With GGA-PBEsol, we obtain for hexagonal NaTlIn₂C₂ in P6̄m2 a unit cell volume of 118.6 Å³, a number of formula units Z of 1 and a volume per atom of 19.76 Å³.

With r²SCAN, we obtain for tetragonal NdSF in P4/nmm (remark: doubtful: the cell isn't fully relaxed) a unit cell volume (Z = 2) of 107.4 Å³ and a volume per atom of 17.90 Å³.

With r2SCAN+D3, we obtain for xenotime YbPO₄ a unit cell volume of 275.5 Å³ and a number of formula units Z of 4.

Calculations on orthorhombic CaLa₂PtAl₃Ge₂ in Amm2 with r2SCAN+SOC yield a unit cell volume of 395.1 Å³ and a number of atoms in the cell of 18.

Calculations on rhombohedral MnGe₂Te₄ in R3̄m with r²SCAN yield a unit cell volume (hexagonal axes) of 588.4 Å³ and a number of atoms in the cell of 21.

Calculations on L21 VCo₂Al with PET-OMat-S (machine-learned potential) yield a unit cell volume of 190.3 Å³ and a number of formula units Z of 4.

Calculations on orthorhombic Cs₂MgCdSbAs in I2₁2₁2₁ with mBEEF yield a unit cell volume of 841.4 Å³ and a number of formula units Z of 4.

With HSE, we obtain for trigonal CoPdAu₂In in P3m1 (remark: not the ground state) a unit cell volume (Z = 1) of 92.32 Å³.

Calculations on rhombohedral Ba₂MgB₂O₆ in R3̄m with GGA-PBEsol yield a unit cell volume (hexagonal axes, 33 atoms) of 402.2 Å³ and a volume per atom of 12.19 Å³.

With DFT-LDA, we obtain for monoclinic CuSbCl₄ in C2/m a unit cell volume (12 atoms) of 274.0 Å³.

With GGA-PBE, we obtain for rhombohedral In₃Al₂As₄Bi in R3m a unit cell volume (hexagonal axes) of 867.4 Å³ and a number of atoms in the cell of 30.

Calculations on monoclinic CuAgSi₄P₆ in Cm with r2SCAN+D4 yield a unit cell volume (Z = 2) of 441.8 Å³.

Calculations on orthorhombic Ge₂SnTiO₆ in Amm2 with GGA-PBE yield a unit cell volume of 267.1 Å³, a number of formula units Z of 2 and a volume per atom of 13.36 Å³.

With GGA-PBE, we obtain for tetragonal Ba₃NbTi₂O₉ in P4/mmm a unit cell volume (15 atoms) of 200.7 Å³.

With r2SCAN+rVV10, we obtain for orthorhombic NiTeO₄ in Cmmm a unit cell volume of 129.2 Å³ and a number of formula units Z of 2.

Calculations on tetragonal Mg₂PdTe₂ in I4̄2d with r2SCAN+rVV10 yield a unit cell volume (Z = 4) of 467.0 Å³ and a volume per atom of 23.35 Å³.

With GGA-PBEsol, we obtain for monoclinic In₄NSb₃ in Cm a unit cell volume of 459.4 Å³ and a number of formula units Z of 2.

With GGA-PBE, we obtain for beta-IrSn₄ a unit cell volume (Z = 8) of 956.0 Å³ and a volume per atom of 23.90 Å³.

Calculations on SmErCl6 in P-3 with r²SCAN yield a unit cell volume of 389.0 Å³ and a number of atoms in the cell of 16.

With optPBE-vdW, we obtain for trigonal Pd₂Ga₂Cd in P3̄m1 a unit cell volume of 92.37 Å³, a number of formula units Z of 1 and a volume per atom of 18.47 Å³.

Calculations on trigonal Cd₃SnSe₃Te in P3m1 with PET-OMAD-S (machine-learned potential) yield a unit cell volume (8 atoms) of 249.8 Å³.

Calculations on orthorhombic LiCuSi in Pnma with GGA-PBEsol yield a unit cell volume (12 atoms) of 165.0 Å³.

Calculations on orthorhombic HfV₂AlIn₃ in Fmm2 with r²SCAN yield a unit cell volume of 511.3 Å³, a number of atoms in the cell of 28 and a volume per atom of 18.26 Å³.

Calculations on orthorhombic LiNb₂O₅ in Cmcm with DFT-LDA yield a unit cell volume of 386.7 Å³ and a number of formula units Z of 4.

With r²SCAN, we obtain for tetragonal Sc₂MgSnC in P4/mmm a unit cell volume (5 atoms) of 90.40 Å³.

With r2SCAN+rVV10, we obtain for tetragonal ordered LaTe₀.₈S₀.₂ in I4/mmm a unit cell volume (20 atoms) of 642.0 Å³.

With r²SCAN, we obtain for tetragonal Pb₂OSe in I4̄2d a unit cell volume of 466.9 Å³ and a number of formula units Z of 4.

Calculations on SrLaOs2N4 in P4/mmm with r²SCAN yield a unit cell volume of 116.1 Å³, a number of formula units Z of 1 and a volume per atom of 14.51 Å³.

With r2SCAN+rVV10, we obtain for trigonal Cr₂CuAs₂ in P3m1 a unit cell volume (5 atoms) of 83.85 Å³.

With r²SCAN, we obtain for monoclinic La₂Cd₂PdO₇ in C2 a unit cell volume (24 atoms) of 323.8 Å³.

With r²SCAN, we obtain for tetragonal CaCuAgGe₂ in I4̄m2 a unit cell volume (Z = 2) of 188.6 Å³ and a volume per atom of 18.86 Å³.

Calculations on rhombohedral Hf₅CN₄ in R3̄m with r²SCAN yield a unit cell volume (hexagonal axes) of 353.4 Å³ and a number of formula units Z of 3.